DFT results

compound, symmetry, method, volume of the unit cell [Å³], number of formula units Z
MnP-type PdSi, Pnma, r2SCAN+rVV10+SOC, 117.1, 4